First-principles data

Crystal; Space group; Method; Lowest optical phonon frequency at Γ (imaginary shown as negative) [cm⁻¹]
HgIn4Sb4S; #160; GGA-PBEsol; 16.52
Zr2InC; #160; PET-MAD-S 1.6 (machine-learned potential); 68.36